DFT results

* La4Al3 [R-3]: DFT (PBEsol) (remark: without LO-TO splitting) top zone-centre optical mode 235 cm⁻¹
* orthorhombic LaGaO3: DFT (r2SCAN) (remark: without LO-TO splitting) top zone-centre optical mode 708 cm⁻¹
* InAl2F9 [P321]: DFT (r2SCAN) (remark: without LO-TO splitting) top zone-centre optical mode 714 cm⁻¹
* AuRhO2 [P63/mmc]: DFT (r2SCAN) (remark: without LO-TO splitting) top zone-centre optical mode 645 cm⁻¹
* ordered Cs0.5Rb0.5SrBi [P4mm]: DFT (PBEsol) (remark: without LO-TO splitting) top zone-centre optical mode 127 cm⁻¹
* Tl5AgO2Te [P4/mmm]: MACE-MPA-0 (machine-learned potential) (remark: without LO-TO splitting) top zone-centre optical mode 464 cm⁻¹
* TaVNi2Al2 [P-4m2]: DFT (PBEsol) (remark: without LO-TO splitting) top zone-centre optical mode 368 cm⁻¹
* BiNiF5 [C2/c]: r²SCAN+U (remark: without LO-TO splitting) top zone-centre optical mode 530 cm⁻¹